{"formula": "Na₂LiBi", "sg": "P6₃/mmc, no. 194", "xc": "r2SCAN+rVV10", "Li quadrupolar coupling magnitude [MHz]": 0.196, "max. NQR freq. (Li) [MHz]": 0.098, "electric field gradient (EFG) Vzz at bismuth nuclei [×10²¹ V/m²]": 15.5, "electric field gradient asymmetry η at the bismuth nucleus": 0.00, "Bi quadrupolar coupling magnitude [MHz]": 158, "max. NQR freq. (Bi) [MHz]": 26.4}
{"formula": "Sc₂MgCo₂", "sg": "Immm, no. 71", "xc": "r2SCAN", "⟨V_Bader⟩(Sc) [Å³]": 12.3, "⟨V_Bader⟩(Mg) [Å³]": 6.9, "⟨V_Bader⟩(Co) [Å³]": 26.7}
{"formula": "NaEuPO₄", "sg": "Cmcm, no. 63", "xc": "r2SCAN", "effective mass of electrons [mₑ]": 0.47}
{"formula": "Zn₂GeF₆", "sg": "P3̄1m, no. 162", "xc": "r2SCAN", "pressure coefficient of the band gap dE_g/dP [meV/GPa]": -35.7, "calculated change in band gap per unit volumetric strain [eV]": 2.93, "calculated change in the smallest direct energy gap per unit volumetric strain [eV]": 2.98, "hydrostatic bulk modulus [GPa]": 81.9}
{"formula": "C10H26O6P2Sn", "sg": "P-1", "xc": "r2SCAN+rVV10", "electric field gradient (EFG) Vzz at tin nuclei [×10²¹ V/m²]": -57.0, "electric field gradient asymmetry η at the tin nucleus": 0.03, "electric field gradient (EFG) Vzz at phosphorus nuclei [×10²¹ V/m²]": 4.10, "electric field gradient asymmetry η at the phosphorus nucleus": 0.19}
{"formula": "C₄H₁₀I₃NZr", "sg": "P1̄, no. 2", "xc": "r2SCAN+rVV10 shifted to the HSE06 gap", "direct-transition absorption onset at α = 1 × 10⁴ cm⁻¹ [eV]": 3.12, "calculated onset energy in excess of the band gap Eg [eV]": 0.21, "direct-transition absorption onset at α = 10 × 10⁴ cm⁻¹ [eV]": 3.53, "absorption coefficient at 589 nm from direct transitions [per μm]": 0.00, "theoretical maximum power conversion efficiency of a 0.5 μm thick solar cell from direct absorption [%]": 4.0}
{"formula": "Ti₂NiGe₂", "sg": "C2/m, no. 12", "xc": "r2SCAN", "occupation n_3d per Ti atom": 3.0, "occupied Ti 3d band center relative to the Fermi level [eV]": -1.84, "occupation n_3d per Ni atom": 8.9, "occupied Ni 3d band center relative to the Fermi level [eV]": -2.53, "occupation n_4s per Ge atom": 1.4, "occupied Ge 4s band center relative to the Fermi level [eV]": -9.56}
{"formula": "Sr₂CoReO₆", "sg": "R3̄, no. 148", "xc": "r2SCAN+U", "ΔHf [eV atom⁻¹]": -2.4}
{"formula": "ordered Na₀.₅Li₀.₅SrH₃", "sg": "Fm3̄m, no. 225", "xc": "r2SCAN", "ΔHf [eV atom⁻¹]": -0.5}
{"formula": "Bi₅Nb₃O₁₅", "sg": "Pnc2, no. 30", "xc": "r2SCAN+SOC", "remark": "The holes are so heavy that they may hop rather than move in bands, which the calculation assumes", "thermopower S (undoped, b direction, 900 K) [μV/K]": -890}
{"formula": "In₃Ga₃As₄Sb₂", "sg": "P3m1, no. 156", "xc": "PET-MAD-S 1.6 (machine-learned potential)", "V/N [Å^3/atom]": 28}
{"formula": "BaCN2", "sg": "R-3c", "case": "(10-10) surface, ending in N over Ba, from the bulk band edges", "xc": "r2SCAN", "VBM depth below vacuum [eV]": 4.3}